Computed values

Formula & Symmetry & Theory & Result \\
\hline
Al2GaV5 & #139 & PET-OMat-S (machine-learned potential) & unit cell volume (Z = 2) 224.6 Å³ \\
Cl5InK2 & #5 & HSE06 & cell volume V (16 atoms) 577.6 Å³; volume per atom 36.10 Å³ \\
BeRuSi & #107 & r2SCAN0 & unit cell volume (Z = 2) 65.34 Å³; volume per atom 10.89 Å³ \\
Ga7As6P & I-4m2 & r2SCAN & conventional cell volume 626.4 Å³; number of formula units Z 2; volume per atom 22.37 Å³ \\
Hf2W3VC6 & P3m1 & PET-OMAD-S (machine-learned potential) & cell volume V (12 atoms) 127.1 Å³ \\
BaMo3Se3 & #176 & r2SCAN & unit cell volume 318.5 Å³; number of atoms in the cell 14 \\
GaIn2O6Sc & #146 & MACE-MPA-0+D3(BJ) (machine-learned potential) & cell volume (hexagonal axes) 355.6 Å³; number of formula units Z 3; volume per atom 11.85 Å³ \\
Bi9Ca2Cu2Pr7 & #147 & PBE & unit cell volume 652.4 Å³; number of formula units Z 1 \\
Ag3SF2 & C2/m & r2SCAN & unit-cell volume (12 atoms) 190.9 Å³ \\
Sr2SiCO6 & R32 & PBE & cell volume (hexagonal axes, 30 atoms) 473.6 Å³ \\
La3Ag2NiSn3 & P-62m & SG4 & unit-cell volume 214.3 Å³; number of formula units Z 1 \\
AsSc2 & #189 & PET-MAD-S 1.6 (machine-learned potential) & volume of the conventional unit cell 177.1 Å³; number of atoms in the cell 9 \\
ZrIrSi & Pnma & vdW-DF2 & conventional cell volume (Z = 4) 206.6 Å³ \\
InSn2 & #139 & PBEsol & unit-cell volume 157.3 Å³; number of atoms in the cell 6; volume per atom 26.21 Å³ \\
Al12Mn & #204 & OFR2 & unit cell volume 406.0 Å³; number of atoms in the cell 26 \\
VRu2MoN4 & P3m1 & MACE-MPA-0 (machine-learned potential) & volume of the conventional unit cell (Z = 1) 75.48 Å³; volume per atom 9.435 Å³ \\